tungsten diselenide (space group P-6m2) was studied in r2SCAN+rVV10 and r2SCAN, where its strongest infrared line equals 248 cm-1, its strongest infrared line's intensity equals 25.2 km/mol, its total infrared intensity equals 28.5 km/mol and its highest polar longitudinal frequency equals 311 cm-1.
Within DFT-r2SCAN, potassium fluoroselenite (space group P2<sub>1</sub>/m) is found to have a strongest infrared line of 864 cm-1, a strongest infrared line's intensity of 505 km/mol, a total infrared intensity of 1350 km/mol and a highest polar longitudinal frequency of 926 cm-1.
Within DFT-r2SCAN, ZnTaO<sub>3</sub> (space group P-1) is found to have a strongest infrared line of 600 cm-1, a strongest infrared line's intensity of 1718 km/mol, a total infrared intensity of 7748 km/mol and a highest polar longitudinal frequency of 829 cm-1.
olivine lithium magnesium phosphate was studied in DFT-r2SCAN, where its strongest infrared line equals 968 cm-1, its strongest infrared line's intensity equals 743 km/mol, its total infrared intensity equals 4105 km/mol and its highest polar longitudinal frequency equals 1191 cm-1.